Calculated properties

CrCs₂F₆ (space group Fm-3m, cubic); SevenNet-l3i5 (machine-learned potential); cell volume V (Z = 4): 773.4 Å³
molybdic anhydride (space group C2, monoclinic); rev-vdW-DF2; cell volume V (112 atoms): 1532 Å³; volume per atom: 13.68 Å³
Co₃Ti (space group R-3m, rhombohedral); MEAM (force field); cell volume V (hexagonal axes, Z = 9): 418.4 Å³
Ag₇Cu₃ (space group Cm, monoclinic); DFT-r2SCAN; cell volume V: 311.4 Å³; number of atoms in the cell: 20
Al₃LuO₆ (space group R3, rhombohedral); MACE-MPA-0 (machine-learned potential); cell volume V (hexagonal axes, Z = 3): 292.5 Å³
Al₂GaInLa (space group Cmcm, orthorhombic); MACE-MPA-0 (machine-learned potential); cell volume V (20 atoms): 448.9 Å³
TiMo₂C₃ (space group I4/mmm, tetragonal); PET-OMAD-S (machine-learned potential); cell volume V (12 atoms): 120.6 Å³
CuSrS₂ (space group P4/mmm, tetragonal); MS-B86bl; cell volume V (Z = 1): 89.82 Å³; volume per atom: 22.46 Å³
In2Ga2PSbAsN (space group Pm); DFT (LDA); cell volume V (Z = 1): 176.0 Å³
Co₄Mn₂BaGe₂ (space group P4/mmm, tetragonal); DFT-r2SCAN; cell volume V: 150.5 Å³; number of formula units Z: 1; volume per atom: 16.72 Å³
TlAlNi₃Y (space group Imma, orthorhombic); DFT-r2SCAN; cell volume V (24 atoms): 388.0 Å³
ordered Al₀.₅Ga₀.₅N (space group Pmma, orthorhombic); rev-vdW-DF2; cell volume V (8 atoms): 123.2 Å³; volume per atom: 15.40 Å³
Zn4ZrP2As2 (space group P4/mmm); MACE-MPA-0 (machine-learned potential); cell volume V (9 atoms): 182.2 Å³
Sc₂GeS₄ (space group Ima2, orthorhombic); DFT-r2SCAN; cell volume V: 598.6 Å³; number of atoms in the cell: 28
Co3IrGa12 (space group Amm2); MACE-MPA-0 (machine-learned potential); cell volume V: 519.9 Å³; number of atoms in the cell: 32
SnHfS₄ (space group Imma, orthorhombic); DFT-PBE; cell volume V: 577.5 Å³; number of formula units Z: 4; volume per atom: 24.06 Å³
Ru₁₂YB₆ (space group R-3m, rhombohedral); DFT-PBEsol; cell volume V (hexagonal axes, 57 atoms): 693.0 Å³
Al₂Ga₂InYSb₆ (space group Cm, monoclinic); DFT-PBEsol; cell volume V (24 atoms): 757.9 Å³
W₃Ti (space group Fm-3m, cubic); DFT-PBEsol; cell volume V: 248.2 Å³; number of atoms in the cell: 16; volume per atom: 15.51 Å³
FeLiP₃O₉ (space group P1, triclinic); r2SCAN+U; cell volume V (14 atoms): 210.1 Å³
ZrTiPd (space group P4/nmm); EAM (force field) (remark: doubtful: it relaxed to a cell whose proportions differ from the given one's by over 8%); cell volume V (6 atoms): 114.0 Å³; volume per atom: 19.01 Å³
MoAl5 (space group R-3c); EAM (force field) (remark: doubtful: it relaxed to a cell whose proportions differ from the given one's by over 8%); cell volume V (hexagonal axes, 36 atoms): 613.5 Å³; volume per atom: 17.04 Å³
copper dibromide (space group P4/mmm, tetragonal); GFN1-xTB (tight binding); cell volume V (Z = 1): 86.98 Å³
Al₃Rh (space group P6₃/mmc, hexagonal); DFT-PBEsol; cell volume V: 121.0 Å³; number of atoms in the cell: 8; volume per atom: 15.12 Å³